Computed values

Na3U2TiS6 (C2/m) by DFT-r2SCAN → total DOS at the Fermi energy calculated with SOC 0.30 per eV per atom
monoclinic HfScSe<sub>3</sub> (C2/m) by DFT-r2SCAN → total DOS at the Fermi energy calculated with SOC 0.36 per eV per atom
monoclinic CrCe<sub>2</sub>Tl<sub>3</sub>Se<sub>6</sub> (C2/m) by r2SCAN+rVV10 → total DOS at the Fermi energy calculated with SOC 0.51 per eV per atom
Ra2MnZn2As2O2 (I4/mmm) by DFT-r2SCAN → total DOS at the Fermi energy calculated with SOC 0.05 per eV per atom
trigonal Au<sub>2</sub>NpRbSb<sub>2</sub> (P-3m1) by r2SCAN+rVV10 → total DOS at the Fermi energy calculated with SOC 0.14 per eV per atom
tetragonal Sn<sub>2</sub>In<sub>2</sub>Sr (I4/mmm) by DFT-r2SCAN → total DOS at the Fermi energy calculated with SOC 0.37 per eV per atom
trigonal Zn<sub>10</sub>Au<sub>6</sub>Pt (P-31m) by DFT-r2SCAN → total DOS at the Fermi energy calculated with SOC 0.24 per eV per atom
NaNiMnTe3 (P21/m) by DFT-r2SCAN → total DOS at the Fermi energy calculated with SOC 0.43 per eV per atom
orthorhombic GeAsTe<sub>2</sub> (Pmmm) by r2SCAN+rVV10 → total DOS at the Fermi energy calculated with SOC 0.49 per eV per atom
cubic PtMgCa<sub>4</sub> (F-43m) by DFT-r2SCAN → total DOS at the Fermi energy calculated with SOC 0.68 per eV per atom, SOC-corrected cohesive energy 2.97 eV per atom
monoclinic Al<sub>3</sub>Au<sub>2</sub>Ca (C2/m) by DFT-r2SCAN → total DOS at the Fermi energy calculated with SOC 0.34 per eV per atom
La6Mg23Bi (Fm-3m) by DFT-r2SCAN → total DOS at the Fermi energy calculated with SOC 0.60 per eV per atom
orthorhombic Sn<sub>2</sub>MnCuSe<sub>5</sub> (Cmc2<sub>1</sub>) by DFT-r2SCAN → total DOS at the Fermi energy calculated with SOC 0.43 per eV per atom
hexagonal ZnAuAc (P6<sub>3</sub>/mmc) by DFT-r2SCAN → total DOS at the Fermi energy calculated with SOC 0.62 per eV per atom
tetragonal AgIrSrGe (P4/nmm) by DFT-r2SCAN → total DOS at the Fermi energy calculated with SOC 0.42 per eV per atom
trigonal ordered Ba<sub>0.5</sub>Sr<sub>0.5</sub>ZnSn<sub>0.5</sub>Si<sub>0.5</sub> (P3m1) by DFT-r2SCAN → total DOS at the Fermi energy calculated with SOC 0.23 per eV per atom